HfTi₂Se₆ in P-31m by r2SCAN+rVV10 → cell volume (9 atoms) 208.3 Å³, volume per atom 23.14 Å³